DFT results

orthorhombic Zn₂ZrGe₂ (Cmcm) by r²SCAN -> temperature coefficient of resistance (TCR) at 300 K 0.36 % per K, volume resistivity at 77 K 5.3 μΩ·cm, ρ_wire (8 nm, 300 K, best of three axes) 46 μΩ·cm, current-weighted electron mean free path at 300 K 6.8 nm, Drude scattering time τ at 300 K 10 fs, electronic thermal conductivity from the Wiedemann–Franz law at 300 K 21 W m⁻¹ K⁻¹
ZrCo2As2 (P4/nmm), (100) surface, 7.9 Å film by GGA-PBEsol -> γ_surf 1.3 J/m2
monoclinic AgCu₃Rb₂Fr₂Te₄ (Cm) by PET-MAD-S 1.6 (machine-learned potential) -> bulk modulus 27 GPa
monoclinic C₄H₂₁NO₆ (P2₁/m) by r²SCAN+rVV10 -> electric field gradient (EFG) V_zz at nitrogen nuclei -8.69 ×10²¹ V/m², η of the EFG at N 0.30, magnitude of the N quadrupole coupling constant 4.29 MHz, frequency of the uppermost N NQR line 3.54 MHz